First-principles data

According to r²SCAN+rVV10, BaS6Ta2 (C2/m) has an elastic stiffness C11 of 61.9 GPa, an elastic stiffness C12 of 34.8 GPa, an elastic stiffness C13 of 28.1 GPa, an elastic stiffness C22 of 104 GPa, an elastic stiffness C23 of 25.1 GPa and an elastic stiffness C33 of 72.3 GPa.

At the DFT-HSE06 level, GaIn3LuN5 (R3m) shows a theoretical bandgap energy of 1.2 eV.

At the DFT-r2SCAN level, ZrNbAl2 (Pnma) shows an incompressibility of 122 GPa.

According to r²SCAN+rVV10, AlYHfOx glass (Al:Y:Hf = 59:29:12) (remark: a learned potential made the glass) has a harmonic phonon specific heat at 500 K of 0.626 J/(g K) and a harmonic phonon specific heat at 600 K of 0.653 J/(g K).

At the DFT-r2SCAN level, CoGd3 (Pnma) shows a density of electronic states at εF of 0.72 per eV per atom.

At the DFT-r2SCAN level, AgBa2O4 (I4/mmm) shows a magnetic moment of 0.0 μB per atom.

At the DFT-r2SCAN level, Co3Mn (P4/mmm) shows a Drude plasma energy ħΩ_p of 5.82 eV, an RMS Fermi velocity of 4.63 ×10⁵ m/s, a ρ·λ of 9.33 ×10⁻¹⁶ Ω m², a lowest Drude plasma frequency of 5.73 eV, a ħω_p (max) of 6.01 eV and a resistivity scaling figure of merit ρλ for the best axis of 8.46 ×10⁻¹⁶ Ω m².

According to DFT-r2SCAN, BiClCrO4 (C2/m) has an absolute value of eQV_zz/h at the chromium nucleus of 9.00 MHz, a maximum chromium nuclear quadrupole resonance (NQR) frequency of 4.79 MHz, a chlorine electric field gradient (Vzz) of 9.71 ×10²¹ V/m², a Cl quadrupolar asymmetry parameter ηQ of 0.95, an absolute value of eQV_zz/h at the chlorine nucleus of 19.2 MHz and a maximum chlorine nuclear quadrupole resonance (NQR) frequency of 10.9 MHz.

According to DFT-r2SCAN, B4Os5Sc2 (Pbam) has a formation energy of -0.5 eV/atom.

At the r²SCAN+rVV10 level, Ba4GeS8Si (Pmc21) shows an average net Bader charge per Ba atom of 1.53 e, an average net Bader charge per Ge atom of 1.43 e, an average net Bader charge per Si atom of 2.73 e and an average net Bader charge per S atom of -1.28 e.

According to r²SCAN+U, NiO4TiZn (P4122) has a mean atomic volume of 11 Å3/atom.

At the rev-vdW-DF2 level, the (110) surface plane of ScZn2Zr (P4/mmm) (d_slab = 11.5 Å) shows a N(E) within ~0.2 eV of EF of 0.885 states/eV per atom.

At the DFT-HSE06 level, MgNNa (Pnma) shows a theoretical bandgap energy of 1.9 eV.

According to DFT-r2SCAN, AuNbPd2 (Pm) has an ε2 at 3 eV excluding the intraband (Drude) term of 24 and an ε2 at 5 eV excluding the intraband (Drude) term of 8.0.

At the r²SCAN+rVV10 level, Cs2STe2Ti (C2/m) shows a titanium electric field gradient (Vzz) of 3.39 ×10²¹ V/m², a Ti quadrupolar asymmetry parameter ηQ of 0.39, an absolute value of eQV_zz/h at the titanium nucleus of 20.2 MHz, a maximum titanium nuclear quadrupole resonance (NQR) frequency of 4.27 MHz, a sulfur electric field gradient (Vzz) of -1.21 ×10²¹ V/m² and a S quadrupolar asymmetry parameter ηQ of 0.87.

According to DFT-HSE06, AgCl8Ga2Rb (P-3) has a theoretical smallest direct band-gap energy Eg,dir of 4.69 eV and a theoretical band gap with SOC of 4.59 eV.

At the DFT-r2SCAN level, Be2O7Rb2Si2 (Pnn2) (remark: signs depend on the cell's orientation) shows an electronic contribution to the Pockels coefficient r13 of 0.06 pm/V, an electronic contribution to the Pockels coefficient r33 of -0.03 pm/V, an electronic contribution to the Pockels coefficient r51 of 0.06 pm/V, an electronic contribution to the Pockels coefficient r23 of -0.09 pm/V and an electronic contribution to the Pockels coefficient r42 of -0.09 pm/V.

According to DFT-PBEsol, coesite (O2Si) (C2/c) ((010)-plane biaxial strain: +0.5%) has a frequency of the lowest Γ-point optical mode (negative values denote imaginary frequencies) of 73.55 cm-1, a mean high-frequency relative permittivity of 2.675 and a directionally averaged long-wavelength refractive index of 1.635. Measurements on unstrained O2Si (amorphous) find an electronic permittivity of 2.13 (293 K, square of refractive index). Measurements on unstrained O2Si (moganite, C2/c) find a refractive index of 1.52 (at 589 nm, mean index).

According to r²SCAN+rVV10 with HSE06 band edges, an O-for-Cl substitution in AuCl (I41/amd) has a number of unpaired electrons per defect of charge 0 of 1 and a number of unpaired electrons per defect of charge -1 of 0.00.

According to r²SCAN+rVV10, AsBa6I3Rh2 (C2/m) has an E(VB) − E(VB−1) of 0.25 eV.

At the r²SCAN with HSE06 band edges level, the O vacancy in 2H-BaNiO3 (P63/mmc) (under the most favorable growth conditions for the defect) shows a ΔHf (EF = E_VBM + Eg/2) of 0.41 eV.

At the r²SCAN+rVV10 level, Sm(IO3)3·2H2O (P-1) (remark: 4f levels left out) shows a theoretical bandgap energy of 4.1 eV.

At the r²SCAN with HSE06 band edges level, a W-for-Ta substitution in Mg2N3Ta (C2/m) (under the most favorable growth conditions for the defect) (remark: further charges may be stable) shows an E_f(q = -1, EF = E_VBM) of 3.44 eV.

According to r²SCAN with spin–orbit coupling, conduction electrons in CuInMg2Se4 (Cm) (remark: The undoped crystal's own electrons and holes change the coefficient by 10 μV/K or more up to 10¹⁸ per cm³ at 600 K and up to 10¹⁹ at 900 K, and the second set's often at heavier doping and lower temperature too. Those values hang on the gap, and on giving electrons and holes the same relaxation time. r2SCAN usually makes a gap too narrow. HSE06 gives these bands a gap of 1.02 eV) has a Seebeck coefficient (1e+18 cm⁻³ doping, 300 K) of -226 uV/K, a Seebeck coefficient (1e+19 cm⁻³ doping, 300 K) of -84 uV/K and a Seebeck coefficient (1e+20 cm⁻³ doping, 300 K) of -29 uV/K.

According to r²SCAN+rVV10 with HSE06 band edges, a RuO2(110) contact to InSe monolayer (remark: this method failed a lab check: a barrier's change between two contacts, against spectra) has an n-type Schottky barrier height of 1.14 eV and a p-type Schottky barrier height of 1.27 eV.

According to DFT-PBEsol, Zr2C (R-3m) has a mean atomic volume of 17 Å3/atom.

At the DFT-r2SCAN level, LiTaSeS (P63mc) shows a lithium electric field gradient (Vzz) of -0.048 ×10²¹ V/m², a Li quadrupolar asymmetry parameter ηQ of 0.00, an absolute value of eQV_zz/h at the lithium nucleus of 0.046 MHz, a maximum lithium nuclear quadrupole resonance (NQR) frequency of 0.023 MHz, a tantalum electric field gradient (Vzz) of -6.95 ×10²¹ V/m² and a Ta quadrupolar asymmetry parameter ηQ of 0.00.

At the DFT-r2SCAN level, MnMoTi3 (Cmcm) shows an absolute value of eQV_zz/h at the manganese nucleus of 7.08 MHz and a maximum manganese nuclear quadrupole resonance (NQR) frequency of 2.03 MHz.

According to DFT-r2SCAN, CrMnRuSn (F-43m) has a Cr local moment of -3.12 μ_B, a Mn local moment of 3.87 μ_B, a Ru local moment of 0.37 μ_B and a Sn local moment of 0.04 μ_B.

According to DFT-HSE06, O migration by the interstitial mechanism in Si3N4 (P63/m) (β-phase, charge 0) has a migration energy along [0 0 1] of 1.34 eV.

At the DFT-HSE06 level, GeRu2Zr (Fm-3m) shows a theoretical smallest direct band-gap energy Eg,dir of 0.70 eV, a theoretical band gap with SOC of 0.61 eV and a theoretical Eg^dir (with SOC) of 0.66 eV.

According to r²SCAN+rVV10, KBa4As3O (I4/mcm) has a NN As–As separation of 2.52 angstrom, a minimum barium–oxygen bond distance d_min of 2.52 angstrom, a minimum barium–arsenic bond distance d_min of 3.35 angstrom and a minimum potassium–arsenic bond distance d_min of 3.41 angstrom.